At the HSE06 level, rhombohedral Te3 Ti2 (R-3) (+1.5% biaxial strain in the (10-10) plane) shows a density of states within about 0.2 eV of the Fermi energy of 0.460 states/eV per atom, a strain-induced change in total energy of 3.867 meV/atom and a mean biaxial stress (tension positive) of 1.652 GPa.
At the DD-RSH-CAM level, the P_{Si} defect in gamma-Mg2SiO4 shows a (+/-) defect level above the top of the valence band of 7.81 eV and a (+/-) defect level below the bottom of the conduction band of 1.38 eV.
At the RPA@r²SCAN level, tetragonal Cd1 Se2 Sn1 (P4/mmm) shows an enthalpy of mixing ΔH_mix from the Fm-3m end members CdSe and SnSe of 17.10 meV/atom.
According to r²SCAN, hexagonal Al2 O4 Sr1 (P6_3) has a Sr-projected mean phonon frequency of 123 1/cm, an Al-projected mean phonon frequency of 491 1/cm and an O-projected mean phonon frequency of 467 1/cm.